Crystal	Symmetry	System	Method	Remark	Work function φ [eV]
orthorhombic Zr₆O₁₁(100) slab	Pmm2	outermost layer Zr₃O₅, subsurface Zr₃O₆	r²SCAN	-	2.73
Y2Au2In	P4/mbm	(100) surface, ending in Au over Y	r²SCAN	-	3.90
hexagonal AlMn₂C(101̄2) slab	P6₃/mmc	-	r²SCAN	-	4.29
LiAuSb	F-43m	(311) surface, ending in Sb over Li	r²SCAN	-	4.66
tetragonal CuZrGe₂(001) slab	P4/nmm	outermost layer 2 Ge, subsurface Zr	r²SCAN	-	5.13
Nd2RhAg	P21/m	(001) surface	r²SCAN	-	2.46
tetragonal HgAgPd₂(111) slab	P4/mmm	-	r²SCAN	-	4.71
cubic Mo₂VTi(331) slab	Fm3̄m	-	r²SCAN	-	4.24
hexagonal Ru₃BaGe₂(101̄0) slab	P6/mmm	-	r²SCAN	-	2.40
Ti2P	Pnma	(112) surface	r²SCAN	-	3.66
Ni3Pt7	C2/m	(310) surface	r²SCAN	-	5.18
hexagonal AlFe₃Sc₂(0001) slab	P6₃/mmc	-	r²SCAN	-	3.38
rhombohedral Mo₄Ta₃(101̄1) slab	R3̄m	11.4 Å film	HSE	-	3.81
rhombohedral TaZr₃S₈(0001) slab	R3̄m	-	r2SCAN+rVV10	-	5.38
orthorhombic Au₂PdV₃(001) slab	Pmmn	-	r²SCAN	-	4.55
tetragonal InSr₅Ge₂(101) slab	I4/mcm	outermost layer a half-occupied layer of Sr, subsurface a half-occupied layer of In, a half-occupied layer of Sr and Ge	r²SCAN	-	2.78
In₃Sr₂Ba	-	(101) thin film, about 8 Å thick ({310} on the underlying cubic axes), with Ga for the outermost In	HSE12s	-	2.88
hexagonal Sn₆Mn₆Tb(101̄0) slab	P6/mmm	outermost layer TbMn₂Sn₂, subsurface 2 Sn	r²SCAN	-	3.74
trigonal Ti₁₀Si₇(0001) slab	P3̄1m	outermost layer 2 Ti, subsurface 3 Ti	r²SCAN	-	3.20
CaNd3Te4	R-3m	(10-14) surface	r²SCAN	-	3.06
tetragonal Al₂Co₃Mo(103) slab	P4/mmm	outermost layer Al2Co3Mo, subsurface Al2Co3Mo	r²SCAN	-	4.90
trigonal IrScCaO₆(0001) slab	P3̄1c	outermost layer a half-occupied layer of Ca, subsurface 3 O	r²SCAN	-	6.69
monoclinic NbHf₅C₆(131) slab	C2/m	-	r²SCAN	-	3.76
cubic GaCu₆O₈(111) slab	Fm3̄m	outermost layer 3 O, subsurface Cu₃Ga	r²SCAN	-	6.21
tetragonal InCuAu(001) slab	I4/mmm	6.8 Å film	r²SCAN	-	4.28
hexagonal PdCrAs(101̄0) slab	P6̄2m	11.2 Å film	GGA-PBEsol	-	4.60
AuAg4	I4/mmm	(110) surface, 4.1 Å film	r²SCAN	-	4.59
ScMo2O6	P42/mnm	(211) surface	r²SCAN	-	4.61
AgInTeSe	R3m	(0001) surface, ending in Ag over Te	r2SCAN+rVV10	-	4.19
tetragonal GaZnCuIr(100) slab	I4̄m2	9.5 Å film	GGA-PBEsol	-	4.58
SrIrIn2	-	(001) film, about 8 Å thick	HSEsol	doubtful: this k-mesh is coarse for a metal	3.60
Tb2FeGa8	P4/mmm	(100) surface, ending in 5 Ga over Tb2FeGa3	r²SCAN	-	4.41